DFT results

## orthorhombic BiLi9Sb2 [Immm], under biaxial strain of +1.5% in the (001) plane, other dimensions fixed
GLLB-SC results
calculated energy gap: 1.40 eV

## FeB-type ZrGe(211) surface
r2SCAN meta-GGA results
surface formation energy: 1.49 J m⁻²

## CaSnSSe [Pmm2], on the lattice of SrSnSSe
HSE06 hybrid DFT results
calculated energy gap: 0.55 eV

## orthorhombic AgSbO2 [Pnma]
r2SCAN meta-GGA results
effective mass of electrons: 0.67 m_0

## IrO2F [Cc]
r2SCAN meta-GGA results
mean Ir on-site force constant: 645 N/m
mean O on-site force constant: 260 N/m
mean F on-site force constant: 140 N/m

## monoclinic Ti3Bi4O12, O interstitial (O_i), defect formation energy minimized over growth conditions
r2SCAN with HSE06 band edges results
remark: further charges may be stable
formation energy at the VBM for charge state 0: 1.92 eV
formation energy at the VBM for charge state -1: 4.07 eV
formation energy at the VBM for charge state -2: 5.65 eV

## K3La3US8 [R-3m]
r2SCAN+rVV10 shifted to the HSE06 gap results
n(0): 2.04
high-frequency dielectric constant: 4.16
n(589 nm): 2.12
birefringence in the long-wavelength limit: 0.167
birefringence value (Δn) at λ = 589 nm: 0.215
energy at which direct absorption first reaches 1 per micrometre: 2.53 eV

## L10 NiFe [P4/mmm], -1.5% uniaxial strain along [100]
GGA-PBEsol results
remark: doubtful
average Fermi velocity: 4.518 10⁵ m/s

## Ba3Al2Bi4 [C2/c]
r2SCAN+rVV10 results
stiffness coefficient c46: -1.2 GPa

## orthorhombic TiOBr [Pmmn]
r2SCAN+U+rVV10 results
titanium electric field gradient (V_zz): -1.56 ×10²¹ V/m²
EFG asymmetry parameter η at the Ti site: 0.46
magnitude of e²qQ/h at the Ti site: 9.31 MHz
highest Ti NQR frequency: 1.95 MHz
oxygen electric field gradient (V_zz): -1.91 ×10²¹ V/m²
EFG asymmetry parameter η at the O site: 0.45

## Y5Ir4Pd [P4/mmm]
r2SCAN meta-GGA results
plasma frequency ω_p: 4.18 eV
v_F,rms: 6.20 ×10⁵ m/s
ρ_0 × λ: 19.5 ×10⁻¹⁶ Ω m²
ω_p,min: 3.55 eV
maximum Drude plasma frequency: 5.20 eV
resistivity scaling figure of merit ρλ for the best axis: 14.2 ×10⁻¹⁶ Ω m²

## PbCuAsO4 [P-1]
r2SCAN meta-GGA results
arsenic electric field gradient (V_zz): -1.99 ×10²¹ V/m²
EFG asymmetry parameter η at the As site: 0.88
magnitude of e²qQ/h at the As site: 15.0 MHz
highest As NQR frequency: 8.40 MHz

## tetragonal Ag2NdGe2 [I4/mmm]
r2SCAN meta-GGA results
maximum ρλ over the transport axes: 24.4 ×10⁻¹⁶ Ω m²

## orthorhombic GdK2F5 [Pnma]
r2SCAN meta-GGA results
maximum phonon wavenumber: 443 cm⁻¹
highest Γ-point LO phonon wavenumber: 443 cm⁻¹
centroid of the phonon DOS: 207 cm⁻¹
first-moment Debye temperature: 396 K
max. phononic bandgap width: 0 cm⁻¹
zero-point energy: 38.4 meV atom⁻¹

## rhombohedral Zn17MgLa [R3m]
r2SCAN meta-GGA results
lanthanum electric field gradient (V_zz): 1.35 ×10²¹ V/m²
EFG asymmetry parameter η at the La site: 0.00
magnitude of e²qQ/h at the La site: 6.73 MHz
highest La NQR frequency: 1.44 MHz
magnesium electric field gradient (V_zz): 0.49 ×10²¹ V/m²
EFG asymmetry parameter η at the Mg site: 0.00

## AgBiZrS4 [Imma]
r2SCAN + spin-orbit coupling results
remark: The undoped crystal's own electrons and holes change the coefficient by 10 μV/K or more up to 10¹⁸ per cm³ at 900 K, and the second set's often at heavier doping and lower temperature too. Those values hang on the gap, and on giving electrons and holes the same relaxation time. r2SCAN usually makes a gap too narrow. HSE06 gives these bands a gap of 1.32 eV
undoped electrical conductivity over relaxation time along the a axis at 600 K: 0.00099 ×10¹⁸ per Ω m s
undoped electrical conductivity over relaxation time along the a axis at 900 K: 0.036 ×10¹⁸ per Ω m s
relaxation-time-normalized electrical conductivity of the undoped crystal parallel to the b axis at 600 K: 0.00096 ×10¹⁸ per Ω m s
relaxation-time-normalized electrical conductivity of the undoped crystal parallel to the b axis at 900 K: 0.033 ×10¹⁸ per Ω m s
c-axis electrical conductivity per relaxation time σ/τ of the undoped material at 600 K: 0.00083 ×10¹⁸ per Ω m s
c-axis electrical conductivity per relaxation time σ/τ of the undoped material at 900 K: 0.027 ×10¹⁸ per Ω m s

## LaAg2SnGe [I4mm]
r2SCAN meta-GGA results
modulus of rigidity (G): 38.6 GPa
Young's modulus: 99.6 GPa
negative ratio of transverse to axial strain: 0.29
mass per unit volume: 7.96 g/cc
B: 79.1 GPa
universal anisotropy index A^U: 0.18

## rhombohedral AuLaO2 [R-3m], +1.5% (0001) biaxial strain
MACE-MPA-0 (machine-learned potential) results
remark: without LO-TO splitting
ω_max(Γ): 585 cm⁻¹

## monoclinic GaYO3 [C2/c], calculated at 600 K
r2SCAN meta-GGA results
third- to second-order force ratio F_3/F_2 in percent at classical thermal displacements: 23
Γ_4ph as a percentage of Γ_total for heat-carrying phonons: 11
percentage contribution of tunneling to thermal conductivity: 19

## orthorhombic GaNaBr4 [Pnma]
r2SCAN+rVV10 results
specific heat capacity at constant volume c_V (T = 298 K): 0.349 J/g·K

## VSi2/Si(110), with Pd segregated at the interface
r2SCAN with HSE06 band edges results
remark: this method failed its lab check
Schottky barrier height for electrons: 0.49 eV
Schottky barrier height for holes: 0.63 eV

## orthorhombic NbScO4 [Cmmm], ε_[100] = +0.8%, uniaxial
G0W0+BSE results
binding energy E_b of the lowest-energy direct exciton: 0.578 eV
refractive index at 589 nm including excitonic effects: 2.384

## cubic PaGdBa2O6 [Fm-3m]
r2SCAN meta-GGA results
ΔE_hull: 44 meV atom⁻¹
energy of cohesion: 6.71 eV atom⁻¹
mass per unit volume: 7.24 g/cc
formation energy E_f calculated with spin–orbit coupling (SOC): -3.569 eV atom⁻¹

## orthorhombic C3H4BrN3O3Pb [Pna21]
r2SCAN+rVV10 results
modulus of rigidity (G): 10.2 GPa
Young's modulus: 27.1 GPa
negative ratio of transverse to axial strain: 0.33
mass per unit volume: 3.78 g/cc
B: 23.6 GPa
universal anisotropy index A^U: 1.8

## bixbyite In2O3, Sn–W complex (Sn_In–W_In)
PBE0 results
transition level (3+/4+) above E_v: 2.50 eV

## Mg5CdO6 [Amm2]
r2SCAN meta-GGA results
lowest zone-center optical phonon frequency (negative if imaginary): 50.62 cm⁻¹
isotropic average of the lattice thermal conductivity tensor at 300 K: 12.65 W/m·K
directionally averaged lattice thermal conductivity at 300 K without isotope scattering: 12.91 W/m·K

## tetragonal MnRbI2Br [I4cm]
r2SCAN+U+rVV10 results
absolute local spin moment on Mn including SOC: 4.42 μ_B

## monoclinic MgN2H6I2 [C2/m]
r2SCAN+rVV10 results
B/G: 1.87
longitudinal elastic wave velocity (v_l): 3.00 km s⁻¹
transverse wave speed c_T: 1.68 km s⁻¹
Debye velocity: 1.87 km s⁻¹
θ_D: 225 K
lower limit of lattice thermal conductivity: 0.58 W/m·K

## tetragonal ZnMnZr2 [P4/mmm]
r2SCAN meta-GGA results
net magnetization: 0.46 Bohr magnetons per atom

## As2Te3(100)/SrCO3(100) junction
r2SCAN+rVV10 with HSE06 band edges results
band offset VBM(As2Te3) − VBM(SrCO3): 2.32 eV
band offset CBM(As2Te3) − CBM(SrCO3): -3.41 eV

## orthorhombic FeKF4 [Pnma]
r2SCAN+U results
mean local plus induced spin moment per Fe atom: 5 μ_B

## Ce2ZrSe5 [Pnma]
r2SCAN meta-GGA results
mean Bader atomic volume of cerium: 20.5 Å³
mean Bader atomic volume of zirconium: 13.7 Å³
mean Bader atomic volume of selenium: 28.9 Å³